Computed values

## glassy (Al$_{2}$O$_{3}$)$_{0.439}$(HfO$_{2}$)$_{0.259}$(SiO$_{2}$)$_{0.201}$(ZrO$_{2}$)$_{0.101}$
r2SCAN results
remark: a learned potential made the glass
static relative permittivity: 11.853

## crystalline TaAlC$_{2}$/ZrO$_{2}$
r2SCAN results
remark: a learned potential made the glass; this method failed its lab check
effective work function: 4.400 eV